Formula	Symmetry	Case	Theory	Atomic volume [A^3/atom]
Co3 Ge1 Te4	I-42m	no spin	DFT-r2SCAN	24.0
Cu2 Ti3 Zn1	P2/m	-	DFT-r2SCAN	14.6
Ga2 Mg1 N4 Si1	I-42m	-	DFT-r2SCAN	11.0
Ag2 Pd5 Si3	Cmc2_1	-	DFT-r2SCAN	15.1
Ni1 O6 Sb1 V1	P-31c	-	r2SCAN+U	10.7
YRh2P2	P4/nmm	+1% uniaxial strain along [001]	DFT-r2SCAN	15.9
Hf1 Rh5	Cmmm	-	DFT-r2SCAN	14.6
MgO2 (magnesium dioxide)	Pa-3	-1.5% uniaxial strain along [001]	DFT-PBEsol	9.4
Zn7S4Se3	R3m	-	DFT (LDA)	20.0
Be1 Cd1 Sb4 Sn2	I-42m	-	DFT-HSE06	31.1
Cd2 Hg1 Mg3 Te6	Cm	+3% uniaxial strain along [100]	DFT-HSE06	34.9
Ag1 Cr4 Mn1 Se8	F-43m	-	DFT-PBEsol	20.6